AuCuIn4 (P4/mmm, #123), -0.5% biaxial strain parallel to (110); HSE06; volume 22.3 Å³ per atom
WMoO5 (Amm2, #38), 2 GPa; PET-OMAD-S (machine-learned potential); volume 13.0 Å³ per atom